formula, space group, theory, result
tetragonal In4CuPd, "I422, No. 97", r2SCAN, unit-cell volume (Z = 2) 238.8 Å³; volume per atom 19.90 Å³
BaB2H2, P-3m1, MACE-MPA-0 (machine-learned potential), unit-cell volume 58.21 Å³; number of formula units Z 1
TaW3, Ama2, PBE, unit-cell volume 270.0 Å³; number of formula units Z 4; volume per atom 16.88 Å³
Li, Im-3m, r2SCAN, unit-cell volume (2 atoms) 42.04 Å³
MgZrCuAg, F-43m, optB86b-vdW, unit-cell volume (Z = 4) 279.4 Å³; volume per atom 17.46 Å³
cubic CrK3F6, "Fm-3m, No. 225", r2SCAN+U+rVV10, unit-cell volume (Z = 4) 651.2 Å³
NiPt, Pmma, r2SCAN, unit-cell volume (Z = 2) 52.68 Å³
triclinic C10H8O2, "P-1, No. 2", r2SCAN+rVV10, unit-cell volume (Z = 2) 342.0 Å³
monoclinic CaSrN4, "C2, No. 5", PBEsol, unit-cell volume 163.8 Å³; number of formula units Z 2; volume per atom 13.65 Å³
rhombohedral TaNaO3, "R-3, No. 148", r2SCAN+D3(BJ), "unit-cell volume (hexagonal axes, 30 atoms) 378.7 Å³; volume per atom 12.62 Å³"
MgSn2Bi2, Cmc21, optB88-vdW, unit-cell volume 625.4 Å³; number of atoms in the cell 20
RhSn2, Fm-3m, PET-OMAD-S (machine-learned potential), unit-cell volume 251.9 Å³; number of formula units Z 4; volume per atom 20.99 Å³
rhombohedral RbBO2, "R-3c, No. 167", rVV10, unit-cell volume (hexagonal axes) 1153 Å³; number of formula units Z 18; volume per atom 16.01 Å³
trigonal Al2W3Ti3C4, "P3m1, No. 156", optB86b-vdW, unit-cell volume (12 atoms) 146.3 Å³
monoclinic RhHfO5B, "Cc, No. 9", r2SCAN, unit-cell volume (Z = 4) 315.5 Å³
Hf5Co, Cmmm, PBEsol, unit-cell volume (Z = 2) 228.9 Å³